r²SCAN+rVV10 run on Au2RuF8 in P-1 finished: states at the Fermi level = 0.12 per eV per atom
DFT-r2SCAN run on Y4Ni3Ag in Pmm2 finished: states at the Fermi level = 0.71 per eV per atom
DFT-r2SCAN run on Heusler Ni2NbSn finished: states at the Fermi level = 0.51 per eV per atom
DFT-r2SCAN run on Ta2NbSb in P42/mmc finished: states at the Fermi level = 0.31 per eV per atom
DFT-r2SCAN run on Li2Y2Ge3 in Cmcm finished: states at the Fermi level = 0.20 per eV per atom
DFT-r2SCAN run on Sr3Ga2 in C2/c finished: states at the Fermi level = 0.65 per eV per atom
DFT-r2SCAN run on ScNbRh6 in P-6m2 finished: states at the Fermi level = 0.65 per eV per atom
DFT-r2SCAN run on TaGaAl in Cmcm finished: states at the Fermi level = 0.28 per eV per atom